LiCuAlGaSe4 [I-4]; PET-MAD-S 1.6 (machine-learned potential); cell volume (Z = 2) 356.6 Å³
Hf2PdSb3 [No. 115]; DFT-LDA; unit cell volume 125.3 Å³; number of atoms in the cell 6
Na4SeS3 [P3m1]; HSE06 hybrid DFT; volume of the unit cell (8 atoms) 184.2 Å³; volume per atom 23.02 Å³
InAl3O6 [R3]; SevenNet-l3i5+D3(BJ) (machine-learned potential); unit cell volume (hexagonal axes) 286.5 Å³; number of formula units Z 3